Bi2CdS4 (space group Fd-3m) was studied in r2SCAN+D4, where its unit-cell volume equals 1495 Å³, its number of formula units Z equals 8 and its volume per atom equals 26.69 Å³. Within PBE+U, Li2MnCrO4 (space group C2/c) is found to have a unit cell volume of 297.6 Å³ and a number of atoms in the cell of 32. Within r2SCAN meta-GGA, Tb2PtCu (space group Pmc2_1) is found to have a unit cell volume (8 atoms) of 174.5 Å³. Nb3MnGa2C2 (space group P3m1) was studied in r2SCAN meta-GGA, where its volume of the unit cell (Z = 1) equals 111.0 Å³ and its volume per atom equals 13.88 Å³.